First-principles data

Q: What does DFT (LDA) give for NaCl-type HfC?
A: The volume of the conventional unit cell (8 atoms) is 96.04 Å³ and the volume per atom is 12.00 Å³.

Q: What does rev-vdW-DF2 give for WOF4 [P-1]?
A: The volume of the conventional unit cell (24 atoms) is 356.6 Å³ and the volume per atom is 14.86 Å³.

Q: What does AM05 give for CsNa2Sc3Se6 [Cm]?
A: The volume of the conventional unit cell is 614.8 Å³, the number of formula units Z is 2 and the volume per atom is 25.62 Å³.

Task: estimate the BLYP result for beta-Ag8SnSe6 (remark: it relaxed far from the starting structure).
Answer: volume of the conventional unit cell (Z = 2) 809.4 Å³

Task: estimate the PET-OMAD-S (machine-learned potential) result for MgMoRh2 [P4/mmm].
Answer: volume of the conventional unit cell (Z = 1) 57.89 Å³

Q: What does PET-OMat-S (machine-learned potential) give for ringwoodite (Mg2SiO4)?
A: The volume of the conventional unit cell (Z = 8) is 541.7 Å³ and the volume per atom is 9.673 Å³.

Task: estimate the DFT-HSE06 result for Ca2IrO3 [Immm].
Answer: volume of the conventional unit cell 155.2 Å³ and number of atoms in the cell 12

Task: estimate the PBE0 result for RuAuF6 [R-3] (remark: not the ground state).
Answer: volume of the conventional unit cell (hexagonal axes, Z = 3) 403.5 Å³

Task: estimate the DFT-r2SCAN result for SrPtO3 [Imma].
Answer: volume of the conventional unit cell (Z = 4) 252.3 Å³ and volume per atom 12.62 Å³

Task: estimate the DFT-PBE result for ordered In0.5Ga0.25Al0.25O [P-3m1].
Answer: volume of the conventional unit cell (8 atoms) 101.4 Å³

Q: What does PET-MAD-S 1.6 (machine-learned potential) give for TaSi3C2Ge2 [P3m1]?
A: The volume of the conventional unit cell (Z = 1) is 113.3 Å³.

Q: What does DFT-PBEsol give for Cu2MgSiS4 [I-42m]?
A: The volume of the conventional unit cell is 292.3 Å³ and the number of atoms in the cell is 16.

Q: What does MACE-MPA-0 (machine-learned potential) give for Ga2AlSb3 [I-4m2]?
A: The volume of the conventional unit cell is 357.8 Å³, the number of atoms in the cell is 12 and the volume per atom is 29.81 Å³.

Task: estimate the PET-MAD-S 1.6 (machine-learned potential) result for PbHgZn2Te4 [P3m1].
Answer: volume of the conventional unit cell (8 atoms) 273.9 Å³

Q: What does DFT-r2SCAN give for La4Sb3O4 [Amm2]?
A: The volume of the conventional unit cell (22 atoms) is 519.0 Å³.

Task: estimate the DFT-r2SCAN result for HfZnGaAl [Pmmm].
Answer: volume of the conventional unit cell 64.76 Å³ and number of atoms in the cell 4